DFT results

H9ReSr (P63/mmc, No. 194) / DFT-PBE / cell volume (Z = 2) 203.7 Å³ / volume per atom 9.260 Å³
BiSc6Se4 (Cmcm, No. 63) / DFT-r2SCAN / volume of the conventional unit cell (Z = 4) 955.2 Å³
AgAuPd2Si4Sr2 (C222, No. 21) / DFT-r2SCAN / conventional cell volume (Z = 2) 383.6 Å³
Br4Cu2Zn (P-42m, No. 111) / DFT-PBEsol / volume of the unit cell 170.3 Å³ / number of atoms in the cell 7 / volume per atom 24.32 Å³
CoZn8 (P-62m, No. 189) / DFT-PBEsol / unit cell volume 122.0 Å³ / number of atoms in the cell 9
Pb5SSe4 (P-1, No. 2) / GFN1-xTB (tight binding) / unit cell volume (10 atoms) 253.8 Å³
Ce2NNiZn (P4/mmm, No. 123) / rMS-RPBEl / conventional cell volume (5 atoms) 91.27 Å³ / volume per atom 18.25 Å³
CrSiY (P4/nmm, No. 129) / DFT-r2SCAN (remark: not the ground state; doubtful) / volume of the conventional unit cell (Z = 2) 108.2 Å³